Computed values

Task: estimate the r2SCAN result for Zr77P23 glass (remark: a learned potential made the glass).
Answer: harmonic specific heat at 100 K 0.200 J/g·K, harmonic specific heat at 150 K 0.252 J/g·K, harmonic specific heat at 200 K 0.278 J/g·K, harmonic specific heat at 250 K 0.293 J/g·K, harmonic specific heat at 300 K 0.301 J/g·K and harmonic specific heat at 400 K 0.310 J/g·K

Task: estimate the r²SCAN+rVV10 result for amorphous Hf0.73Al0.27O0.93N0.62 (remark: a learned potential made the glass).
Answer: harmonic specific heat at 100 K 0.117 J/g·K, harmonic specific heat at 150 K 0.174 J/g·K, harmonic specific heat at 200 K 0.222 J/g·K, harmonic specific heat at 250 K 0.259 J/g·K, harmonic specific heat at 300 K 0.287 J/g·K and harmonic specific heat at 400 K 0.324 J/g·K

Q: What does r2SCAN give for amorphous Zr67Co33 (remark: a learned potential made the glass)?
A: The harmonic specific heat at 500 K is 0.305 J/g·K and the harmonic specific heat at 600 K is 0.306 J/g·K.

Q: What does r²SCAN+rVV10 give for amorphous Al2O3-ZrO2-Ta2O5 (23 mol% ZrO2 and 4.4 mol% Ta2O5, balance Al2O3) (remark: a learned potential made the glass)?
A: The harmonic specific heat at 500 K is 0.797 J/g·K and the harmonic specific heat at 600 K is 0.837 J/g·K.

Task: estimate the r²SCAN+rVV10 result for amorphous Ta2O5-Ga2O3-HfO2 (27.7 mol% Ga2O3 and 21.4 mol% HfO2, balance Ta2O5) (remark: a learned potential made the glass).
Answer: harmonic specific heat at 100 K 0.138 J/g·K, harmonic specific heat at 150 K 0.203 J/g·K, harmonic specific heat at 200 K 0.253 J/g·K, harmonic specific heat at 250 K 0.291 J/g·K, harmonic specific heat at 300 K 0.320 J/g·K and harmonic specific heat at 400 K 0.358 J/g·K

Q: What does r²SCAN+rVV10 give for amorphous Ta64Hf36 oxide (remark: a learned potential made the glass)?
A: The harmonic specific heat at 100 K is 0.125 J/g·K, the harmonic specific heat at 150 K is 0.181 J/g·K, the harmonic specific heat at 200 K is 0.225 J/g·K, the harmonic specific heat at 250 K is 0.258 J/g·K, the harmonic specific heat at 300 K is 0.283 J/g·K and the harmonic specific heat at 400 K is 0.317 J/g·K.

Task: estimate the r2SCAN result for Fe62B26Ti12 glass (remark: a learned potential made the glass).
Answer: harmonic specific heat at 500 K 0.538 J/g·K and harmonic specific heat at 600 K 0.550 J/g·K

Task: estimate the r²SCAN+rVV10 result for amorphous HfO2-Al2O3-SrO (26 mol% SrO and 13 mol% Al2O3, balance HfO2) (remark: a learned potential made the glass).
Answer: harmonic specific heat at 500 K 0.395 J/g·K and harmonic specific heat at 600 K 0.409 J/g·K

Q: What does r²SCAN+rVV10 give for amorphous Sb0.3Se0.7?
A: The harmonic specific heat at 500 K is 0.268 J/g·K and the harmonic specific heat at 600 K is 0.269 J/g·K.

Task: estimate the r²SCAN+rVV10 result for amorphous Nb2O5-TiO2 (47.3 mol% TiO2, balance Nb2O5) (remark: a learned potential made the glass).
Answer: harmonic specific heat at 100 K 0.210 J/g·K, harmonic specific heat at 150 K 0.324 J/g·K, harmonic specific heat at 200 K 0.412 J/g·K, harmonic specific heat at 250 K 0.478 J/g·K, harmonic specific heat at 300 K 0.528 J/g·K and harmonic specific heat at 400 K 0.592 J/g·K

Q: What does r²SCAN+rVV10 give for amorphous SnO2-Ga2O3-ZnO (16.9 mol% ZnO and 12.4 mol% Ga2O3, balance SnO2) (remark: a learned potential made the glass)?
A: The harmonic specific heat at 500 K is 0.477 J/g·K and the harmonic specific heat at 600 K is 0.493 J/g·K.

Q: What does r²SCAN+rVV10 give for amorphous ZrO2-SiO2 (26 mol% SiO2, balance ZrO2) (remark: a learned potential made the glass)?
A: The harmonic specific heat at 100 K is 0.190 J/g·K, the harmonic specific heat at 150 K is 0.299 J/g·K, the harmonic specific heat at 200 K is 0.385 J/g·K, the harmonic specific heat at 250 K is 0.450 J/g·K, the harmonic specific heat at 300 K is 0.500 J/g·K and the harmonic specific heat at 400 K is 0.566 J/g·K.

Task: estimate the r2SCAN result for Co0.4Fe0.4Y0.2 glass (remark: a learned potential made the glass).
Answer: harmonic specific heat at 500 K 0.382 J/g·K and harmonic specific heat at 600 K 0.385 J/g·K

Q: What does r²SCAN+rVV10 give for amorphous Si75Zr25 oxynitride with 56% N (remark: a learned potential made the glass)?
A: The harmonic specific heat at 100 K is 0.180 J/g·K, the harmonic specific heat at 150 K is 0.304 J/g·K, the harmonic specific heat at 200 K is 0.412 J/g·K, the harmonic specific heat at 250 K is 0.503 J/g·K, the harmonic specific heat at 300 K is 0.579 J/g·K and the harmonic specific heat at 400 K is 0.691 J/g·K.

Task: estimate the r²SCAN+rVV10 result for an amorphous solid of 5.0% Ga, 10.0% Ge, 85.0% Se by atoms (remark: a learned potential made the glass).
Answer: harmonic specific heat at 500 K 0.314 J/g·K and harmonic specific heat at 600 K 0.316 J/g·K

Task: estimate the r²SCAN+rVV10 result for amorphous Ta2O5-TiO2 (46.2 mol% TiO2, balance Ta2O5) (remark: a learned potential made the glass).
Answer: harmonic specific heat at 100 K 0.141 J/g·K, harmonic specific heat at 150 K 0.212 J/g·K, harmonic specific heat at 200 K 0.268 J/g·K, harmonic specific heat at 250 K 0.311 J/g·K, harmonic specific heat at 300 K 0.343 J/g·K and harmonic specific heat at 400 K 0.385 J/g·K